Formula	Space group	Functional	Result
Sc2ZrRh	Imm2	r2SCAN meta-GGA	energy above the convex hull 58 meV per atom; cohesive energy (E_coh) 5.29 eV per atom; Fermi-level density of states 0.80 per eV per atom; bare Sommerfeld coefficient 7.52 mJ/(mol K²); calculated density 5.79 g/cc
MgHf2FeIr2Al2	P-4m2	r2SCAN meta-GGA	energy above the convex hull 88 meV per atom; cohesive energy (E_coh) 5.74 eV per atom; Fermi-level density of states 0.45 per eV per atom; bare Sommerfeld coefficient 8.48 mJ/(mol K²); calculated density 11.55 g/cc; DFT+SOC formation energy -0.682 eV per atom